First-principles data

| compound | space group | method | result | experiment |
|---|---|---|---|---|
| Ba11Sr4 intermetallic | P4_2/mnm | r2SCAN meta-GGA | distance to the convex hull 46 meV atom⁻¹; cohesive energy per atom 1.95 eV per atom; N(EF) 1.05 per eV per atom; unrenormalized Sommerfeld coefficient γ0 37.2 mJ/(mol K²); density 3.15 g/cm³ | - |
| Ni3FeS4 (nickel iron sulfide) | P-43m | r2SCAN meta-GGA | distance to the convex hull 43 meV atom⁻¹; cohesive energy per atom 4.26 eV per atom; N(EF) 0.50 per eV per atom; unrenormalized Sommerfeld coefficient γ0 9.44 mJ/(mol K²); density 4.39 g/cm³ | - |
| Zr3PtCu2Al3 intermetallic | P-62m | r2SCAN meta-GGA | distance to the convex hull 0.0 meV atom⁻¹; cohesive energy per atom 5.30 eV per atom; N(EF) 0.43 per eV per atom; unrenormalized Sommerfeld coefficient γ0 9.00 mJ/(mol K²); density 7.37 g/cm³; formation energy per atom including spin-orbit coupling -0.713 eV per atom | - |
| Sc2SbS | R-3m | r2SCAN meta-GGA | distance to the convex hull 75 meV atom⁻¹; cohesive energy per atom 4.94 eV per atom; N(EF) 0.47 per eV per atom; unrenormalized Sommerfeld coefficient γ0 4.40 mJ/(mol K²); density 4.75 g/cm³; formation energy per atom including spin-orbit coupling -1.556 eV per atom | - |
| FeRh5Cu2 intermetallic | I4/mmm | r2SCAN meta-GGA | distance to the convex hull 59 meV atom⁻¹; cohesive energy per atom 4.97 eV per atom; N(EF) 0.93 per eV per atom; unrenormalized Sommerfeld coefficient γ0 17.60 mJ/(mol K²); density 11.06 g/cm³ | - |
| Ti3SiO | Cmcm | PBEsol+DMFT | Sommerfeld constant 5.855 mJ/(mol K²) | - |
| TiW3 intermetallic | P4/nmm | PBEsol+DMFT | Sommerfeld constant 11.804 mJ/(mol K²) | - |
| NiPt2B (nickel platinum boride) | Pnma | r2SCAN meta-GGA | distance to the convex hull 41 meV atom⁻¹; cohesive energy per atom 5.76 eV per atom; N(EF) 0.58 per eV per atom; unrenormalized Sommerfeld coefficient γ0 5.48 mJ/(mol K²); density 15.61 g/cm³; formation energy per atom including spin-orbit coupling -0.193 eV per atom | - |
| TiTaNb intermetallic | Fmm2 | r2SCAN meta-GGA | distance to the convex hull 46 meV atom⁻¹; cohesive energy per atom 6.32 eV per atom; N(EF) 1.38 per eV per atom; unrenormalized Sommerfeld coefficient γ0 9.78 mJ/(mol K²); density 10.01 g/cm³; formation energy per atom including spin-orbit coupling 0.040 eV per atom | - |
| langasite-type CTGS (Ca3Ga3TaSi2O14) | - | r2SCAN, harmonic | upper-to-lower edge frequency ratio of the lowest phonon band gap (r2SCAN, 1 if no gap) 1.18; r2SCAN zero-point vibrational energy 75.7 meV atom⁻¹; vibrational contribution to the entropy at 298 K using the r²SCAN functional 439 J/(mol K) | - |
| Ag2MgSnS4 (silver magnesium tin sulfide) | P-42m | r2SCAN meta-GGA | CV at 50 K 67.2 J/(mol K); CV at 100 K 116.0 J/(mol K); CV at 200 K 166.4 J/(mol K); CV at 298 K 182.4 J/(mol K); CV at 600 K 195.2 J/(mol K); CV at 1000 K 197.6 J/(mol K) | - |
| TiTaN | P3m1 | r2SCAN meta-GGA | distance to the convex hull 42 meV atom⁻¹; cohesive energy per atom 7.08 eV per atom; N(EF) 0.26 per eV per atom; unrenormalized Sommerfeld coefficient γ0 1.80 mJ/(mol K²); density 10.52 g/cm³; formation energy per atom including spin-orbit coupling -1.267 eV per atom | - |
| Y5Ru2O12 | C2/m | r2SCAN meta-GGA | CV at 50 K 42 J/(mol K); CV at 100 K 139 J/(mol K); CV at 200 K 291 J/(mol K); CV at 298 K 369 J/(mol K); CV at 600 K 443 J/(mol K); CV at 1000 K 462 J/(mol K) | - |
| YCu2O4 (yttrium copper oxide) | I4_1/a | PBEsol+DMFT | Sommerfeld constant 18.781 mJ/(mol K²) | - |
| Na15Pb4 intermetallic | I-43d | r2SCAN meta-GGA | distance to the convex hull 0.0 meV atom⁻¹; cohesive energy per atom 1.66 eV per atom; N(EF) 0.45 per eV per atom; unrenormalized Sommerfeld coefficient γ0 19.9 mJ/(mol K²); density 3.39 g/cm³; formation energy per atom including spin-orbit coupling -0.239 eV per atom | - |
| 4H-silicon carbide (SiC) | P6_3mc | GGA-PBEsol | wavenumber of the lowest-lying optical phonon at the Brillouin zone centre (negative if imaginary) 188.6 1/cm; αV/3 (300 K) 2.270 ppm/°C; CTE perpendicular to c at room temperature 2.226 ppm/°C; c-axis coefficient of thermal expansion (CTE) at room temperature 2.358 ppm/°C; Grüneisen constant γ at room temperature 0.693; heat capacity at constant pressure (300 K) 27.24 J/(mol K) | linear thermal expansion coefficient = 4 10⁻⁶/K (4H), linear thermal expansion coefficient = 4.2 10⁻⁶/K (4H, in the basal plane), linear thermal expansion coefficient = 4.68 10⁻⁶/K (4H, along c), heat capacity = 27.6 J/(mol K) (4H, 298 K); SiC (phase not stated): Grüneisen parameter = 0.76 (high-temperature value, thermal expansion) |